Computed values

r²SCAN, harmonic gives AgCu2PSe4 (space group No. 121) a band-edge frequency ratio f_upper/f_lower of the first phononic bandgap calculated with r2SCAN (1 if no gap exists) of 1.72, a r2SCAN zero-point vibrational energy of 28.5 meV/atom and a S_vib(298 K, r2SCAN) of 310.4 J/(mol K).